First-principles data

Compound	Space group	System	Theory	Remark	Result
Ga2PtLaGe	I4mm	-	r²SCAN	-	hull distance 0.0 meV per atom; E_coh 4.77 eV per atom; DOS at E_F 0.27 per eV per atom; γ_band 3.15 mJ/(mol K²); density 9.00 g cm⁻³; DFT+SOC formation energy -0.925 eV per atom
Sn2Al3PdMg3	P-62m	-	r²SCAN	-	hull distance 65 meV per atom; E_coh 3.24 eV per atom; DOS at E_F 0.18 per eV per atom; γ_band 3.69 mJ/(mol K²); density 4.60 g cm⁻³; DFT+SOC formation energy -0.290 eV per atom
AlZn3Ni4	I4/mmm	at p = 5 GPa	PBEsol+DMFT	-	electronic specific heat coefficient 7.600 mJ/(mol K²)
ZrTi2Ni2Pd2As4	Pm	-	r²SCAN	-	hull distance 22 meV per atom; E_coh 4.80 eV per atom; DOS at E_F 0.19 per eV per atom; γ_band 5.1 mJ/(mol K²); density 7.60 g cm⁻³
Ru2VHf3	P4/mmm	-	r²SCAN	-	hull distance 0.0 meV per atom; E_coh 6.66 eV per atom; DOS at E_F 0.23 per eV per atom; γ_band 3.24 mJ/(mol K²); density 12.5 g cm⁻³; DFT+SOC formation energy -0.615 eV per atom
Sn2ZnY	P4/nmm	-	r²SCAN	-	isochoric molar heat capacity at 50 K 46.8 J/(mol K); isochoric molar heat capacity at 100 K 79.2 J/(mol K); isochoric molar heat capacity at 200 K 94.0 J/(mol K); isochoric molar heat capacity at 298 K 97.2 J/(mol K); isochoric molar heat capacity at 600 K 99.2 J/(mol K); isochoric molar heat capacity at 1000 K 99.6 J/(mol K)
SnIn4Zn	P21/c	-	r²SCAN	-	E_coh 2.33 eV per atom; DOS at E_F 0.40 per eV per atom; γ_band 5.64 mJ/(mol K²); density 6.99 g cm⁻³; DFT+SOC formation energy 0.056 eV per atom
ZnPtZr2	P4/mmm	-	r²SCAN	-	hull distance 111 meV per atom; E_coh 5.29 eV per atom; DOS at E_F 0.73 per eV per atom; γ_band 6.92 mJ/(mol K²); density 9.97 g cm⁻³; DFT+SOC formation energy -0.649 eV per atom
Pt2Ba3	R-3m	-	r2SCAN+rVV10	-	hull distance 47 meV per atom; E_coh 4.48 eV per atom; DOS at E_F 0.35 per eV per atom; γ_band 4.15 mJ/(mol K²); density 6.70 g cm⁻³; DFT+SOC formation energy -0.627 eV per atom
Ti2Zr3Mg	P4/mmm	-	PBEsol+DMFT	-	electronic specific heat coefficient 17.898 mJ/(mol K²)
Y2Ni3AuSn4	P-4m2	-	r²SCAN	-	hull distance 94 meV per atom; E_coh 4.37 eV per atom; DOS at E_F 0.42 per eV per atom; γ_band 9.8 mJ/(mol K²); density 8.52 g cm⁻³; DFT+SOC formation energy -0.504 eV per atom
Al5Cu3Ba2	Ibam	-	r²SCAN	-	hull distance 142 meV per atom; E_coh 3.56 eV per atom; DOS at E_F 0.54 per eV per atom; γ_band 12.7 mJ/(mol K²); density 4.61 g cm⁻³
ScRhZnGa	F-43m	-	r²SCAN	-	hull distance 104 meV per atom; E_coh 4.12 eV per atom; DOS at E_F 0.33 per eV per atom; γ_band 3.12 mJ/(mol K²); density 7.76 g cm⁻³
RhCoZr2	Pmn21	-	r²SCAN	-	hull distance 80 meV per atom; E_coh 5.90 eV per atom; DOS at E_F 0.49 per eV per atom; γ_band 4.56 mJ/(mol K²); density 8.27 g cm⁻³
TiY8	I4/mmm	-	r²SCAN	-	hull distance 145 meV per atom; E_coh 4.04 eV per atom; DOS at E_F 1.30 per eV per atom; γ_band 27.63 mJ/(mol K²); density 4.44 g cm⁻³
AgPtMo6	Pm-3	-	PBEsol+DMFT	-	electronic specific heat coefficient 16.400 mJ/(mol K²)
MoWTaP3	Cm	-	PBEsol+DMFT	-	electronic specific heat coefficient 7.716 mJ/(mol K²)
Ir3Ca2	Immm	-	r²SCAN	-	hull distance 54 meV per atom; E_coh 5.56 eV per atom; DOS at E_F 0.43 per eV per atom; γ_band 5.10 mJ/(mol K²); density 10.62 g cm⁻³; DFT+SOC formation energy -0.450 eV per atom
amorphous Zr0.76Y0.24O1.88	-	-	r2SCAN+rVV10	a learned potential made the glass	vibrational entropy (300 K) 2.32 k_B per atom; zero point energy E_ZP 66.3 meV per atom
AuCuRh2Mg4	R-3m	-	r²SCAN	-	hull distance 36 meV per atom; E_coh 3.56 eV per atom; DOS at E_F 0.43 per eV per atom; γ_band 8.00 mJ/(mol K²); density 7.63 g cm⁻³; DFT+SOC formation energy -0.437 eV per atom
Co3Nb	I4/mmm	at p = 6 GPa	PBEsol+DMFT	-	electronic specific heat coefficient 25.016 mJ/(mol K²)
IrTcZr2	Fm-3m	-	r²SCAN	-	hull distance 0.0 meV per atom; E_coh 6.99 eV per atom; DOS at E_F 0.22 per eV per atom; γ_band 2.12 mJ/(mol K²); density 11.14 g cm⁻³; DFT+SOC formation energy -0.793 eV per atom
amorphous Ca24La12Ti58W6	-	-	r²SCAN	a learned potential made the glass; the alloy has partly unmixed	electronic density of states at the Fermi energy 1.2 per eV per atom; bare band specific-heat coefficient γ_b 3.4 ×10⁻⁴ k_B/K per atom
InPd3	Pm-3m	-1% [001] uniaxial strain	PBEsol+DMFT	-	electronic specific heat coefficient 4.900 mJ/(mol K²)